Formula; Space group; Functional; Result
Mg2HgZnPo4; Pmn2_1, no. 31; r2SCAN+rVV10; "volume of the unit cell 566.7 Å³; number of formula units Z 2"
HfAl; P4/mmm, no. 123; DFT-r2SCAN; "volume of the unit cell 37.09 Å³; number of atoms in the cell 2"
Bi2WO6; Aea2; SevenNet-0 (machine-learned potential); "volume of the unit cell 522.5 Å³; number of formula units Z 4"
L21 ScPd2Al; -; DFT-r2SCAN; "volume of the unit cell 255.2 Å³; number of formula units Z 4; volume per atom 15.95 Å³"